1. Ag₄Sr₃Ge₂ (C2/m): r2SCAN meta-GGA ε2^inter(0.5 eV) 71, ε2^inter(0.75 eV) 32, ε2^inter(1 eV) 23, ε2^inter(1.25 eV) 16, ε2^inter(1.5 eV) 18, ε2^inter(2 eV) 16
2. InPd₅S (P4/mmm): r2SCAN meta-GGA ε2^inter(3 eV) 11, ε2^inter(5 eV) 5.5
3. Ir₂PaCa₂ (C2/c): r2SCAN meta-GGA ε2^inter(3 eV) 16, ε2^inter(5 eV) 7.9
4. Rh₇Ba₃P₂ (R-3m): r2SCAN meta-GGA ε2^inter(3 eV) 12, ε2^inter(5 eV) 6.6
5. Sn₄Ga₂Mn₆Y (P6/mmm): r2SCAN meta-GGA ε2^inter(3 eV) 12, ε2^inter(5 eV) 9.7
6. MgPd6Pt2 (P42/mnm): r2SCAN meta-GGA ε2^inter(0.5 eV) 112, ε2^inter(0.75 eV) 68, ε2^inter(1 eV) 48, ε2^inter(1.25 eV) 37, ε2^inter(1.5 eV) 29, ε2^inter(2 eV) 18
7. Li2AgSn (F-43m): r2SCAN meta-GGA ε2^inter(3 eV) 9.5, ε2^inter(5 eV) 5.9
8. ZnRu₂P (Cmcm): r2SCAN meta-GGA ε2^inter(0.5 eV) 23, ε2^inter(0.75 eV) 18, ε2^inter(1 eV) 16, ε2^inter(1.25 eV) 16, ε2^inter(1.5 eV) 18, ε2^inter(2 eV) 16
9. PdV₂C (R-3m): r2SCAN meta-GGA ε2^inter(0.5 eV) 47, ε2^inter(0.75 eV) 41, ε2^inter(1 eV) 57, ε2^inter(1.25 eV) 39, ε2^inter(1.5 eV) 27, ε2^inter(2 eV) 23
10. Pt₂Pd₄La₂Si (I4/mmm): r2SCAN meta-GGA ε2^inter(3 eV) 14, ε2^inter(5 eV) 7.3
11. CuAuTe2Se2 (P2/c): r2SCAN meta-GGA ε2^inter(0.5 eV) 13, ε2^inter(0.75 eV) 23, ε2^inter(1 eV) 30, ε2^inter(1.25 eV) 29, ε2^inter(1.5 eV) 23, ε2^inter(2 eV) 17
12. Al₄Pt₃PdY₂ (P-4m2): r2SCAN meta-GGA ε2^inter(3 eV) 5.8, ε2^inter(5 eV) 7.3
13. SnSc₄S₂ (Cmcm): r2SCAN meta-GGA ε2^inter(0.5 eV) 59, ε2^inter(0.75 eV) 36, ε2^inter(1 eV) 21, ε2^inter(1.25 eV) 18, ε2^inter(1.5 eV) 14, ε2^inter(2 eV) 12
14. Sn₃Pd₇ (C2/m): r2SCAN meta-GGA ε2^inter(3 eV) 9.7, ε2^inter(5 eV) 7.0
15. CaCo2CP (Cmcm): r2SCAN meta-GGA ε2^inter(3 eV) 14, ε2^inter(5 eV) 4.7
16. Sn₂Zn₂ScY (P6₃/mmc): r2SCAN meta-GGA ε2^inter(0.5 eV) 6.5, ε2^inter(0.75 eV) 16, ε2^inter(1 eV) 25, ε2^inter(1.25 eV) 26, ε2^inter(1.5 eV) 29, ε2^inter(2 eV) 23
17. Zn₆Ag₆Ca (Immm): r2SCAN meta-GGA ε2^inter(3 eV) 5.4, ε2^inter(5 eV) 4.5
18. ZnAu₂ (P6₃/mmc): r2SCAN meta-GGA ε2^inter(3 eV) 7.7, ε2^inter(5 eV) 4.0
19. Sn₄SbTe₃ (I4/mmm): r2SCAN+rVV10 ε2^inter(0.5 eV) 57, ε2^inter(0.75 eV) 31, ε2^inter(1 eV) 34, ε2^inter(1.25 eV) 66, ε2^inter(1.5 eV) 68, ε2^inter(2 eV) 36
20. ZnRu₅Zr₂Si₂ (P4/mbm): r2SCAN meta-GGA ε2^inter(3 eV) 21, ε2^inter(5 eV) 10
21. L21 InAu₂Lu: r2SCAN meta-GGA ε2^inter(0.5 eV) 15, ε2^inter(0.75 eV) 43, ε2^inter(1 eV) 47, ε2^inter(1.25 eV) 39, ε2^inter(1.5 eV) 34, ε2^inter(2 eV) 9.5
22. Cu₄La (I-4m2): r2SCAN meta-GGA ε2^inter(3 eV) 11, ε2^inter(5 eV) 6.1
23. LaZnIn2 (Cmcm): r2SCAN meta-GGA ε2^inter(0.5 eV) 50, ε2^inter(0.75 eV) 47, ε2^inter(1 eV) 40, ε2^inter(1.25 eV) 35, ε2^inter(1.5 eV) 36, ε2^inter(2 eV) 26
24. GaIr₅Mg₂Si₂ (P4/mbm): r2SCAN meta-GGA ε2^inter(0.5 eV) 87, ε2^inter(0.75 eV) 43, ε2^inter(1 eV) 26, ε2^inter(1.25 eV) 23, ε2^inter(1.5 eV) 19, ε2^inter(2 eV) 14